Simulation summary

## Ta4Ti (space group R-3m, no. 166)
DFT-r2SCAN results
lowest zone-center optical phonon frequency (negative if imaginary): 86.30 cm-1

## BaMgAlSn2 (space group I-4m2)
DFT (LDA) results
lowest zone-center optical phonon frequency (negative if imaginary): 46.10 cm-1

## AsIn2PSr2 (space group P-6m2, no. 187), on the lattice of Sr2Au2PAs
DFT-r2SCAN results
lowest zone-center optical phonon frequency (negative if imaginary): -85.10 cm-1

## diamond (C), +1.5% shear strain between [110] and [001]
DFT-PBEsol results
lowest zone-center optical phonon frequency (negative if imaginary): 1287 cm-1
lattice thermal conductivity at 300 K, averaged over x, y and z: 2334 W/mK
isotropic average of the lattice thermal conductivity tensor at 300 K in the absence of isotopic disorder: 3231 W/mK
experimental value: unstrained C (diamond, Fd-3m): thermal conductivity 2000 W/(m K) (293 K)